First-principles data

MnCrCo2Ge2 (C2/m); r²SCAN; DOS within ~0.4 eV of EF 0.529 states/eV per atom; spin polarisation near the Fermi level 13.98 %; maximum spin magnetic moment on a single atom 3.567 μB; mixing energy relative to MnCoGe and CrCoGe in the P63/mmc structure 0.447 meV per atom
ordered Ta0.5Nb0.5Pt2 (Cmmm, No. 65); HSE06; DOS within ~0.4 eV of EF 0.312 states/eV per atom